With r2SCAN, we obtain for UFe2Ge2 in I4/mmm a Re εr at 633 nm wavelength of 1.5 and an optical dielectric constant (imaginary part, 633 nm) of 16.

Calculations on YZr2Cu in Immm with r2SCAN yield a Re εr at 633 nm wavelength of -1.7 and an optical dielectric constant (imaginary part, 633 nm) of 19.

With r2SCAN, we obtain for WRhZn in P4/nmm a Re εr at 633 nm wavelength of 1.6 and an optical dielectric constant (imaginary part, 633 nm) of 40.

Calculations on AuNbS2 in P63/mmc with r2SCAN yield a Re εr at 633 nm wavelength of 10 and an optical dielectric constant (imaginary part, 633 nm) of 12.